Simulation summary

Li4AgF5 in C2/m
functional: PET-MAD-S 1.6+D3(BJ) (machine-learned potential)
cell volume V: 189.8 Å³
number of formula units Z: 2
volume per atom: 9.489 Å³

CClN in I4mm
functional: PET-MAD-S 1.6+D3(BJ) (machine-learned potential)
unit cell volume: 138.6 Å³
number of atoms in the cell: 6
volume per atom: 23.10 Å³

Zr3Al3C in Fd-3m
functional: r2SCAN
unit cell volume (Z = 16): 1903 Å³
volume per atom: 16.99 Å³

tetragonal perovskite BTO
functional: rSCAN
unit cell volume: 65.15 Å³
number of atoms in the cell: 5
volume per atom: 13.03 Å³

ordered Cd0.5Zn0.5S in P3m1, #156
functional: SCAN
unit-cell volume (4 atoms): 88.48 Å³

calcium thiogallate in Fddd, #70
functional: r²SCANh
unit-cell volume (Z = 32): 4935 Å³

bismuth niobate in Pnna, #52
functional: r²SCAN+D3
unit cell volume: 331.0 Å³
number of formula units Z: 4
volume per atom: 13.79 Å³

C8H7PO2 in P21, #4
functional: rVV10
unit cell volume (Z = 2): 382.6 Å³
volume per atom: 10.63 Å³

BaAg2SnSe4 in P2, #3
functional: PBEsol
cell volume: 416.6 Å³
number of formula units Z: 2

tin in P6222, #180
functional: r²SCAN+rVV10
volume of the unit cell: 92.55 Å³
number of atoms in the cell: 3

Ba2ZrTiO6 in P4mm, #99
functional: SevenNet-0 (machine-learned potential)
unit cell volume: 144.7 Å³
number of atoms in the cell: 10
volume per atom: 14.47 Å³

Th2AlH4 in I4/mcm, #140
functional: r2SCAN
conventional cell volume: 380.0 Å³
number of atoms in the cell: 28

Rh13Cu2 in I4/mmm, #139
functional: r2SCAN
conventional cell volume: 403.5 Å³
number of formula units Z: 2

Tl3BiAs2 in P3m1, #156
functional: r2SCAN
conventional cell volume: 173.7 Å³
number of formula units Z: 1

CoSeBr in Pmmn, #59
functional: r²SCAN+rVV10
volume of the unit cell (Z = 2): 125.6 Å³

CuAuCdO in Pc
functional: r2SCAN
cell volume (80 atoms): 1113 Å³
volume per atom: 13.91 Å³

W2Mo2Mn3 in P6/mmm, #191
functional: r2SCAN
volume of the unit cell: 99.40 Å³
number of formula units Z: 1

WCr10 in C2/m, #12
functional: PBEsol
unit-cell volume: 255.4 Å³
number of formula units Z: 2

Zn3Y6Al2In in Immm, #71
functional: PBEsol
volume of the unit cell: 548.6 Å³
number of formula units Z: 2

MoAgNi2 in I4/mmm
functional: HISS
unit cell volume (Z = 2): 103.7 Å³

GeC in P2/m
functional: vdW-DF3-opt1
conventional cell volume (Z = 2): 63.70 Å³

Ca16Sn15SbO48 in P-1
functional: r²SCANh
volume of the unit cell: 986.4 Å³
number of atoms in the cell: 80

coloradoite (mercuric telluride)
functional: PBEsol
cell volume V (Z = 4): 276.3 Å³

1T-tin(IV) selenide
functional: PBE+D3(BJ)
unit cell volume: 76.77 Å³
number of atoms in the cell: 3
volume per atom: 25.59 Å³

HfPdAl2 in P4/mmm, #123
functional: r2SCAN
unit-cell volume: 65.16 Å³
number of formula units Z: 1

Ca2ZnSb2 in C2/m, #12
functional: HSE06
volume of the conventional unit cell (20 atoms): 553.0 Å³
volume per atom: 27.65 Å³

HfZrTi2Si4Ge4 in P2, #3
functional: PBE
unit cell volume: 197.0 Å³
number of formula units Z: 1

Al2Ga3P2As3 in Cm, #8
functional: PET-OMAD-S+D3(BJ) (machine-learned potential)
unit cell volume: 422.2 Å³
number of formula units Z: 2

Cu4In4Se7S in Imm2, #44
functional: SG4
volume of the unit cell: 755.9 Å³
number of formula units Z: 2

SnW3O8 in Immm, #71
functional: r2SCAN
unit-cell volume (Z = 2): 275.3 Å³

Rb2KVO4 in P21/m, #11
functional: r2SCAN
cell volume V: 307.5 Å³
number of formula units Z: 2

MgCdNi4O8 in I-4m2
functional: PBE
unit-cell volume: 301.0 Å³
number of formula units Z: 2
volume per atom: 10.75 Å³